Calculated properties

NaAsCO (R3m) / MS2 / atomic volume 30.9 Å3/atom
K2La2USe5 (R-3m) / DFT-r2SCAN (remark: the magnetic order is undecided) / largest atom-resolved magnetic moment 2.68 Bohr magnetons / spontaneous magnetization 0.11 T / absolute spin polarisation at the Fermi level 19 % / E(lowest non-FM order) − E(FM) 0.0 meV per magnetic atom